First-principles data

We ran r2SCAN on Sr5PdZn4 [P-1, #2] and found that its formation energy is -0.29 eV/atom.

We ran r2SCAN on FeBi2 [I4/mcm, #140] and found that its magnetic moment is 0.00 μB/atom.

We ran HSE06@PBE on B2AsSb [R3m, #160] and found that its theoretical smallest direct gap is 1.985 eV.

We ran PET-OMat-S (machine-learned potential) on hexagonal zinc sulfide ((0001) plane strained biaxially by +2.25%) and found that its lowest optical phonon at the zone centre (negative if imaginary) is 73.31 cm⁻¹.

We ran r2SCAN+D4 on NSOF5 [Pm] and found that its theoretical least direct gap is 3.54 eV.

We ran r2SCAN on AgMg2AlS4 [Pmn21] and found that its density is 2.94 g/cm³, its energy above competing phases is 7 meV/atom and its cohesive energy is 4.00 eV/atom.

We ran PET-OMAD-S (machine-learned potential) on face-centered cubic rhodium (P = 20 GPa) and found that its shear modulus (Hill average) is 225.7 GPa, its Young's modulus (Hill average) is 570.0 GPa, its elastic constant C11 is 633.8 GPa, its elastic constant C12 is 283.5 GPa, its elastic constant C44 is 267.5 GPa and its Poisson's ratio (Hill average) is 0.263. In experiments on Rh (Fm-3m) at ambient pressure, the shear modulus is 153 GPa, the Young's modulus is 378.93 GPa (polycrystal, 298 K), the C11 is 413 GPa (single crystal) and the Poisson's ratio is 0.27. In experiments on Rh (fcc, Fm-3m) at ambient pressure, the C12 is 194 GPa (300 K) and the C44 is 184 GPa (300 K).

When NaMnCl3 [R3c] is calculated with r2SCAN+U+rVV10, the magnetic moment is 0.00 μB/atom.

When spinel lithium molybdate is calculated with AM05, the lowest optical phonon at the zone centre (negative if imaginary) is 119.1 cm⁻¹.

When double perovskite Ca2FeOsO6 is calculated with r2SCAN, the magnetisation is 0.21 T.

When Li8TeO3 [Pm-3m] is calculated with PBEsol, the mean electronic relative permittivity is 3.863, the long-wavelength refractive index (mean over directions) is 1.965 and the birefringence (extraordinary less ordinary index) is 0.000.

We ran an optimally tuned hybrid (PBE-based, with a spin-orbit correction) on Cs4SnSiP4 [C2, #5] and found that its theoretical excess of the least direct gap over the band gap, by the optimally tuned hybrid is 0.41 eV.